Calculated properties

Sr₂PtZn in R3m, rhombohedral / r2SCAN+SOC / unit cell volume (hexagonal axes): 397.7 Å³ / number of atoms in the cell: 12